DFT results

At the GGA-PBEsol level, Mg4ZnSe5 (R3m) shows a conventional cell volume (hexagonal axes) of 760.8 Å³ and a number of atoms in the cell of 30.
At the r²SCAN level, AgPSe (Pnma) shows a conventional cell volume (Z = 4) of 273.6 Å³.
According to PET-OMAD-S (machine-learned potential), Sr2CaAg3 (P-3m1) has a conventional cell volume of 323.7 Å³ and a number of formula units Z of 2.
According to r²SCAN, TiTaRu2IrGeSi (Cc) has a conventional cell volume of 428.4 Å³, a number of formula units Z of 4 and a volume per atom of 15.30 Å³.
According to r²SCAN, ZrTaTi2Si4 (Pmmm) has a conventional cell volume of 125.5 Å³ and a number of atoms in the cell of 8.
According to optB88-vdW, Nb2CN (P4/mmm) has a conventional cell volume (Z = 1) of 44.82 Å³.
At the GGA-PBEsol level, palmierite (K2PbS2O8) shows a conventional cell volume (hexagonal axes) of 543.1 Å³ and a number of atoms in the cell of 39.
At the vdW-DF3-opt2 level, CaAuCu4 (F-43m) shows a conventional cell volume of 353.2 Å³ and a number of formula units Z of 4.
At the r²SCAN level, Ca3PBr3 (Pm-3m) shows a conventional cell volume (Z = 1) of 201.7 Å³.
At the r²SCAN level, TiV2NiSi2 (R-3m) shows a conventional cell volume (hexagonal axes) of 279.4 Å³, a number of formula units Z of 3 and a volume per atom of 15.52 Å³.
According to r²SCAN, Y2Cr2C3 (C2/m) has a conventional cell volume of 191.4 Å³ and a number of formula units Z of 2.
At the r²SCAN+U level, FeO (Immm) shows a conventional cell volume of 40.84 Å³, a number of atoms in the cell of 4 and a volume per atom of 10.21 Å³.
According to HSE, In3AlP4 (P3m1) has a conventional cell volume (8 atoms) of 194.6 Å³.
At the PET-OMAD-S (machine-learned potential) level, GaB2N2P (P3m1) shows a conventional cell volume (6 atoms) of 57.70 Å³.
At the r²SCAN+U level, NiSi(BO3)2 (R-3) shows a conventional cell volume (hexagonal axes) of 242.4 Å³, a number of atoms in the cell of 30 and a volume per atom of 8.080 Å³.
At the rev-vdW-DF2 level, SnSeTe (R3m) shows a conventional cell volume (hexagonal axes, Z = 3) of 263.6 Å³.
At the GGA-PBEsol level, RbNdTe2 (R-3m) shows a conventional cell volume (hexagonal axes) of 455.9 Å³, a number of formula units Z of 3 and a volume per atom of 37.99 Å³.
At the vdW-DF-cx level, Ta2WMo (Fm-3m) shows a conventional cell volume of 265.2 Å³, a number of formula units Z of 4 and a volume per atom of 16.58 Å³.
According to LDA, Si4CSn3 (Pm) has a conventional cell volume (Z = 1) of 167.8 Å³ and a volume per atom of 20.97 Å³.
At the PET-OMat-S (machine-learned potential) level, rock-salt YSb (Fm-3m) shows a conventional cell volume of 239.2 Å³ and a number of formula units Z of 4.
At the MACE-MPA-0 (machine-learned potential) level, Ir2PdPtO8 (Immm) shows a conventional cell volume of 269.8 Å³ and a number of atoms in the cell of 24.
According to r²SCAN, CuV2S4 (Fd-3m) has a conventional cell volume (Z = 8) of 957.6 Å³.
At the GGA-PBEsol level, Zr2CN (P4mm) shows a conventional cell volume (12 atoms) of 147.2 Å³.
At the LDA level, Ba2AlSnP (P21/m) shows a conventional cell volume (Z = 2) of 326.3 Å³.
At the MACE-MPA-0 (machine-learned potential) level, InAl4P3As2 (Imm2) shows a conventional cell volume of 454.7 Å³, a number of formula units Z of 2 and a volume per atom of 22.74 Å³.
According to r²SCAN, CsZnAl2As3 (P42/mmc) has a conventional cell volume (Z = 2) of 353.4 Å³.
According to r²SCAN+D3(BJ), W3TiSe8 (P-6m2) has a conventional cell volume of 250.3 Å³, a number of formula units Z of 1 and a volume per atom of 20.86 Å³.
According to GGA-PBE, Mg7Ta (Fm-3m) has a conventional cell volume of 674.2 Å³, a number of formula units Z of 4 and a volume per atom of 21.07 Å³.
At the r²SCAN+rVV10 level, K3TaS4 (Pnma) shows a conventional cell volume of 916.8 Å³ and a number of atoms in the cell of 32.
According to r²SCAN, Ag3In8Ga (Pm-3m) has a conventional cell volume (Z = 1) of 291.6 Å³.
At the r²SCAN level, PrSbO4 (P21/c) shows a conventional cell volume of 325.0 Å³, a number of atoms in the cell of 24 and a volume per atom of 13.54 Å³.
At the GGA-PBEsol level, Mg2Zn2S3Te (P3m1) shows a conventional cell volume of 184.1 Å³ and a number of formula units Z of 1.